- Pt2Cu2Au (Cmmm): r²SCAN main component Vzz of the EFG tensor at Cu 0.98 ×10²¹ V/m², Cu quadrupolar asymmetry parameter ηQ 0.90, magnitude of the Cu quadrupole coupling constant 5.19 MHz, highest Cu NQR frequency 2.93 MHz
- Ru2Si/ZnS (001) metal-semiconductor junction: r²SCAN with HSE06 band edges (remark: this method failed a lab check: a barrier's change between two contacts on one III–V crystal; this method failed a lab check: a barrier's change between two nitrides or other such compounds on Si or Ge) ΦBn 1.41 eV, ΦBp 1.95 eV
- BeZnSi2P4 (I-4): r²SCAN max. principal κL (300 K, BTE, r2SCAN) 40.38 W/(m·K)
- 15R-zinc sulfide (R3m): GW (G0W0@r²SCAN) calculated minimum direct energy gap 3.580 eV; vs experimental value: ZnS (β, zincblende, F-43m): band gap = 3.84 eV
- brownmillerite Sr2In2O5, conduction electrons: HSE06 with spin–orbit coupling Seebeck coefficient S at T = 900 K and doping concentration 1e+18 cm⁻³ -494 uV/K, Seebeck coefficient S at T = 900 K and doping concentration 1e+19 cm⁻³ -299 uV/K, Seebeck coefficient S at T = 900 K and doping concentration 1e+20 cm⁻³ -126 uV/K
- Ti5VC3 (C2/m): r²SCAN (remark: with most of the surface rearranged) Wulff shape elongation 1.13, flatness of the equilibrium crystal habit 1.03, area fraction of the dominant facet family in the Wulff shape 25.2 %, ⟨γ⟩_Wulff 2.61 J m-2, formation energy of a 5 nm nanoparticle -0.434 eV atom⁻¹, equilibrium morphology sphericity 0.95
- LiCo2O4 (P2/m): r²SCAN with spin–orbit coupling magnetocrystalline anisotropy constant 0.21 MJ/m³, magnetic anisotropy energy (MAE) 0.087 meV per magnetic atom
- C6H4Cl2CuN2S (P21/m): r²SCAN+rVV10 bulk modulus B 21 GPa
- Sn3P4 (R-3m): r²SCAN+rVV10 imaginary part of the interband dielectric function at 3 eV 16, imaginary part of the interband dielectric function at 5 eV 13
- ZnMnS2 (P-4m2), (112) surface: r²SCAN VBM depth below vacuum 6.06 eV
- CoSn2 (Fm-3m), +1% biaxial strain in the (001) plane, other dimensions held: WC mean density of states in a window of roughly ±0.2 eV centred on EF 0.589 states/eV per atom, ⟨vF⟩ 5.540 10⁵ m/s, energy relative to the unstrained structure 2.949 meV per atom, average in-plane stress (tensile positive) 2.347 GPa
- Au2InSn7 (P1): HSE mean density of states in a window of roughly ±0.4 eV centred on EF 0.344 states/eV per atom
- Cu24Ti3Mo4TcSe32 (I-42m): r²SCAN G-modulus 20 GPa, elastic modulus (E) 51 GPa
- Sc3Ag2 (I4/mmm): GGA-PBEsol lowest q = 0 optical phonon frequency ν_opt (minus sign if imaginary) 102.3 cm^-1
- BaMoO3 (P4/mmm): r²SCAN+U magnitude of the Mo quadrupole coupling constant 1.39 MHz, highest Mo NQR frequency 0.418 MHz
- Ba3Sr3Ca8 (P-1), neutral Ca vacancy (next to 2 Ba, 6 Ca and 4 Sr), 28-atom cell: GGA-PBEsol mean density of states in a window of roughly ±0.4 eV centred on EF 1.428 states/eV per atom
- ordered Sn0.125Si0.875 (R3), +4.5% (0001) biaxial strain: r²SCAN unit-cell edge length a 10.13 Å, c-axis lattice parameter 5.651 Å, crystallographic density Dx 3.125 g/cm3, mean distance to the closest neighbouring atom 2.413 Å, shortest Si nearest-neighbour distance 2.348 Å, longest Si–X distance (X = first-shell neighbor) 2.690 Å
- La3AgSn2 (Pnma): r²SCAN E_form -0.76 eV atom⁻¹
- Ca3MgSc3Se8 (R-3m): r²SCAN N_3d(EF) of Ca in states/(eV·Ca atom) 0.23, N_3d(EF) of Sc in states/(eV·Sc atom) 0.91, N_4p(EF) of Se in states/(eV·Se atom) 0.026
- In2S3 (indium sulfide) (I41md): r²SCAN+rVV10 crystallographic density Dx 3.63 g/cm3, ΔE vs. competing phases 108 meV per atom, cohesive energy Ec 3.57 eV atom⁻¹; vs experimental value: In2S3 (I41/amd): density = 4.63 g/cm³, cohesive energy = 3.45 eV per atom (heats of formation)
- In2Ga3As4Sb (R3m), (0001) biaxial strain, ε∥ = +2%, ε⊥ = 0: GGA-PBEsol lowest q = 0 optical phonon frequency ν_opt (minus sign if imaginary) 29.92 cm^-1
- YCuSe2 (C2/m), Zr on Y's site, in the growth that favours it most: r²SCAN with HSE06 band edges formation energy at the VBM for charge state +1 -0.08 eV, formation energy at the VBM for charge state 0 1.20 eV, formation energy at the VBM for charge state -1 3.11 eV, formation energy at the VBM for charge state -2 5.21 eV, formation energy at the VBM for charge state -3 7.71 eV
- OsOF5 (osmium oxide pentafluoride) (Pna21): r²SCAN+rVV10 size of the spin moment per osmium atom with spin-orbit interaction included 0.35 Bohr magnetons, total spin moment (SOC included) 0.97 μB per formula unit
- Ag2AuSn5P6 (Cm): Boltzmann equation in r²SCAN Wigner coherence term as a fraction of the total lattice thermal conductivity at 300 K (r2SCAN, Boltzmann transport) 43.81 %, lattice thermal conductivity anisotropy ratio κ_max/κ_min at 300 K (BTE, r2SCAN) 1.22, 300 K lattice thermal conductivity (LTC) in the lowest-κ direction from r2SCAN Boltzmann transport calculations 0.49 W/(m·K), r2SCAN Boltzmann-equation mean phonon linewidth relative to frequency at 300 K 6.08 %, r2SCAN BTE lattice thermal conductivity at 300 K, averaged over x, y and z 0.54 W/(m·K)
- double perovskite NaLa2IrO6: r²SCAN magnetic moment per atom 0.00 μ_B/atom
- Na4PoSe (P4/mmm): r²SCAN+rVV10 conduction-band effective mass 0.22 m_e
- CuMg2InS4 (I-42m), N substituting for S: r²SCAN with HSE06 band edges (remark: further charges may be stable) acceptor level (1-/0) above Ev 1.01 eV, acceptor level (1-/0) below Ec 1.39 eV
- rhombohedral MgAl2Se4 (0001)/hexagonal MoTe2 (0001) stack: r²SCAN+rVV10 with HSE06 band edges VBO (MgAl2Se4 − MoTe2) -0.446 eV, CBO (MgAl2Se4 − MoTe2) 0.304 eV
- I4/mcm Nb5Si3(110) on P3121 AlAsO4(10-12), fit 2: r²SCAN+rVV10 shortest nearest-neighbour distance across the interface 1.98 Å
- Sr2YNbO6 (strontium yttrium niobate) (Pn-3): r²SCAN shifted to the HSE06 gap direct absorption onset at α = 10 μm⁻¹ 5.19 eV, 589 nm absorption coefficient due to k-conserving transitions 0.00 per μm, ideal PCE at 0.5 μm absorber thickness (direct transitions only) 0.0 %
- LiAcPH (P4/nmm): r²SCAN shifted to the HSE06 gap calculated onset–gap separation (E_onset − E_gap) 0.11 eV, direct absorption onset at α = 10 μm⁻¹ 2.25 eV, 589 nm absorption coefficient due to k-conserving transitions 2.2 per μm, ideal PCE at 0.5 μm absorber thickness (direct transitions only) 28.4 %
- Zr3Ti2Mn3 (R3m), no spin: r²SCAN volume per atom 16.6 Å^3/atom